Simulation summary

crystal & space group & case & functional & remark & result & experimental value \\
\hline
FeP₂(010) [Pnnm]/SiO₂(101) [P4₁2₁2] stack & - & - & r2SCAN+rVV10 & - & shortest nearest-neighbor distance across the interface 1.64 Å & - \\
Ti₅FeCo₄ & P4/mmm & - & r2SCAN & - & free-carrier plasma frequency 4.14 eV; vF,rms 4.00 ×10⁵ m/s; ρ0λ product 12.2 ×10⁻¹⁶ Ω m²; smallest principal plasma frequency 3.91 eV; maximum plasma frequency 4.24 eV; product of bulk resistivity and mean free path (ρ0λ) along the optimal axis 11.3 ×10⁻¹⁶ Ω m² & - \\
Sr₂Pd₁₂Cu₅ & R-3m & - & r2SCAN & - & strontium electric field gradient (Vzz) 4.04 ×10²¹ V/m²; Sr quadrupolar asymmetry parameter ηQ 0.00; absolute value of the nuclear quadrupole coupling constant of strontium 29.8 MHz; Sr NQR frequency ν_NQR (highest line) 4.96 MHz & - \\
Eu₂Pt₂O₇ & Fd-3m & - & r2SCAN & - & real part ε1 of the complex permittivity for 633 nm light 7.5; imaginary part of the dielectric function at 633 nm 0.70 & - \\
Sc₃Rh₄Cu & R-3m & - & r2SCAN & - & electronic DOS at the Fermi energy 0.39 per eV per atom & - \\
barium copper sulfur fluoride & P4/nmm & - & HSE06 & - & calculated electronic band gap 2.8 eV & band gap = 3.2 eV (298 K, bulk sample, undoped) \\
2H-tungsten ditelluride & P6₃/mmc & temperature: 300 & r2SCAN+rVV10 & - & c-axis phonon thermal conductivity κph at T = 300 K (Boltzmann transport equation, r²SCAN meta-GGA) 2.33 W/m-K & - \\
Sc₃Mg₂Al & P4/mmm & - & r2SCAN & - & free-carrier plasma frequency 3.04 eV; vF,rms 3.59 ×10⁵ m/s; ρ0λ product 20.7 ×10⁻¹⁶ Ω m²; smallest principal plasma frequency 2.75 eV; maximum plasma frequency 3.17 eV; product of bulk resistivity and mean free path (ρ0λ) along the optimal axis 18.3 ×10⁻¹⁶ Ω m² & - \\
Sr₂CaSn₉ & P4/mmm & - & r2SCAN & - & stiffness coefficient c11 76.4 GPa; stiffness coefficient c12 32.4 GPa; stiffness coefficient c13 31.2 GPa; stiffness coefficient c33 76.0 GPa; stiffness coefficient c44 29.1 GPa; stiffness coefficient c66 30.9 GPa & - \\
La₆Sn₂Si (010) surface & Amm2 & top layer La, then Sn & r2SCAN & - & electron work function 2.9 eV & - \\
MgAg₂In & P6₃/mmc & - & r2SCAN & - & electronic DOS at the Fermi energy 0.27 per eV per atom & - \\
InPbTe & C2/m & - & HSE06 & - & DOS near EF (about ±0.4 eV) 0.147 states/eV per atom & - \\
TiFeNiAl & F-43m & (001) biaxial strain, ε∥ = +4.5%, ε⊥ = 0 & PET-OMat-S (machine-learned potential) & - & lowest optical phonon frequency at Γ (imaginary shown as negative) 166.4 1/cm & - \\
Tl3Nb2Se4 & R3m & - & r2SCAN+rVV10 & - & volume per atom 24 A^3/atom & - \\
In₂GeS₄ & Pnma & - & r2SCAN shifted to the HSE06 gap & - & refractive index in the long-wavelength limit 2.79; high-frequency dielectric constant ε∞ 7.79; real refractive index (589 nm) 3.16; Δn (long-wavelength limit) 0.118; birefringence (λ = 589 nm) 0.052; direct-transition absorption onset at α = 1 × 10⁴ cm⁻¹ 1.99 eV & - \\
Hf3VO8 & C2/m & neutral H interstitial, 36-atom cell & r2SCAN & - & maximum host-atom displacement 0.257 Å & - \\
InSiTe₃ & P-31m & (0001) biaxial strain, ε∥ = +2.4%, ε⊥ = 0 & rVV10 & - & ΔE vs. the undeformed cell 10.17 meV/atom; mean in-plane normal stress in the tension-positive convention 2.001 GPa & - \\
LaPtAuGa₂ & P4/nmm & - & r2SCAN & - & Tc with μ* = 0.10 2.8 K; Tc with μ* = 0.16 1.4 K & - \\
SrAuAl4Ge2 & R-3m & (10-14) surface, ending in Al over Al and Ge & r2SCAN & - & surface formation energy 0.8 J/m² & - \\
Cu₉ZnGa₂ & P4/mmm & - & r2SCAN & - & formation energy per atom -0.1 eV/atom & - \\
Cu₂ZnTeO₆ & C2/c & - & r2SCAN & - & ratio of bulk modulus to shear modulus 4.05; speed of longitudinal sound waves 5.72 km/s; transverse elastic wave velocity vt 2.46 km/s; mean sound speed 2.78 km/s; θD 357 K; minimum lattice thermal conductivity κ_min 1.1 W/m-K & - \\
Y₃Pd₃Ga₂ & Cmcm & - & r2SCAN & - & reflectance (λ = 450 nm) 38 %; reflectance (λ = 550 nm) 63 %; reflectance (λ = 633 nm) 69 %; reflectance (λ = 650 nm) 69 % & - \\
Sc₅Rh (100) surface & C2/m & top layer Sc, then Sc and ScRh & r2SCAN & - & electron work function 3.1 eV & - \\
skutterudite Co2Ge3Te3 & R-3 & As on Te's site, site 18f at 0.05 0.6 0.6 & r2SCAN with HSE06 band edges & further charges may be stable & trap level Et − Ev (-1/+1) 0.06 eV; trap depth Ec − Et (-1/+1) 1.04 eV & - \\
TaRu/AlSb(001) & - & - & r2SCAN & - & energy per unit interface area -0.28 J/m² & - \\
Sr2Pd3P3 & Immm & (100) surface, ending in Sr2Pd3P3 over Sr2Pd3P3 & r2SCAN & - & direction-averaged surface stress (tensile positive) 0.8 N/m & - \\
LaMg₂VN₄ & Pmn2₁ & - & r2SCAN & - & convex hull distance ΔE_hull 0.0 meV/atom; atomisation energy per atom 5.18 eV/atom; mass density 4.36 g/cm³ & - \\
NaAgFeF₆ & P4₂nm & - & HSE06 & - & calculated smallest valence-to-conduction band separation at the same k-point 2.18 eV & - \\
GeSSe & P21/c & - & BEEF-vdW & - & CBM effective mass 0.96 m_e & - \\
Cd2Hg2ZnSe5 & R3m & +1.2% biaxial strain in the (10-10) plane & r2SCAN & - & lowest optical phonon frequency at Γ (imaginary shown as negative) 18.25 1/cm & - \\
Ga2TeSe & P-6m2 & +2.4% uniaxial strain along [11-20] & vdW-DF2 & - & lowest optical phonon frequency at Γ (imaginary shown as negative) 16.21 1/cm & - \\
argutite (germanium dioxide) & - & Al substituting for Ge (AlGe) & DD-RSH-CAM & further charges may be stable & spectral width of the emission at T = 300 K (e⁻ capture, initial q = 0) 0.81 eV & - \\